Calculated properties

[optPBE-vdW] CrBrI₂ (space group Amm2) (remark: not the ground state): unit cell volume (Z = 4) = 559.2 Å³, volume per atom = 34.95 Å³
[r2SCAN, at 300 K with vibrations] hexagonal close-packed thulium: unit cell volume (2 atoms) = 61.46 Å³, volume per atom = 30.73 Å³